First-principles data

Ag2Ni3Cl8 in C2/m; r2SCAN+U; cell volume V: 555.6 Å³; number of formula units Z: 2; volume per atom: 21.37 Å³
platinum ditelluride in P2_1/c, #14; optB88-vdW; cell volume V (6 atoms): 160.0 Å³
PtCo2TiSi5 in P3m1, #156; PET-OMat-S (machine-learned potential); cell volume V: 129.3 Å³; number of formula units Z: 1
TaTlS3 in Pnma, #62; PBE; cell volume V: 490.0 Å³; number of formula units Z: 4
Al2Zn2MgO6 in R3m, #160; SevenNet-l3i5 (machine-learned potential); cell volume V (hexagonal axes, 33 atoms): 358.2 Å³
WMnF5 in Amm2, #38; r2SCAN+U; cell volume V: 232.3 Å³; number of formula units Z: 2; volume per atom: 16.59 Å³
SnCu8S6 in Pmn2_1, #31; r2SCAN; cell volume V: 553.8 Å³; number of atoms in the cell: 30
Pt2TiO6 in P-31m, #162; PBEsol; cell volume V (9 atoms): 94.14 Å³
Hg2GeSiSb4 in I-4; MACE-MPA-0 (machine-learned potential); cell volume V: 517.1 Å³; number of atoms in the cell: 16
BYNO in Fm-3m, #225; PBE; cell volume V (Z = 4): 614.7 Å³; volume per atom: 15.37 Å³
SiS2-type beryllium bromide; PET-OMat-S+D3(BJ) (machine-learned potential); cell volume V: 316.0 Å³; number of atoms in the cell: 12
Bi2MnTe4 in R-3m, #166; PET-OMat-S+D3(BJ) (machine-learned potential); cell volume V (hexagonal axes, Z = 3): 643.8 Å³
MgCd7S6Se2 in P3m1; r2SCAN; cell volume V (16 atoms): 415.5 Å³; volume per atom: 25.97 Å³
LaPd3 in I4/mmm; r2SCAN+rVV10; cell volume V: 148.2 Å³; number of formula units Z: 2
potassium triselenide in Cmc2_1, #36; PBEsol; cell volume V: 585.0 Å³; number of formula units Z: 4
actinium iodide in P6_3/m, #176; r2SCAN; cell volume V (Z = 2): 345.9 Å³